BaSrNi4Si2 in P-6m2
functional: r2SCAN meta-GGA
unscreened Drude plasma energy: 5.13 eV
minimum Drude plasma frequency over polarization directions: 0.74 eV
lowest plasmon frequency: 11.55 eV
plasmonic FOM (−Re ε/Im ε) at 633 nm: 0.14
percentage of solar radiation absorbed by an opaque slab: 43 %
VLT (10 nm film): 37 %